Simulation summary

| crystal | symmetry | functional | absorption of a small sphere in water (400 to 700 nm) [μm²/μm³] | absorption of a small sphere in water (700 to 1350 nm) [μm²/μm³] |
|---|---|---|---|---|
| IrRh6Sc | #123 | DFT (r2SCAN) | 9.3 | 2.3 |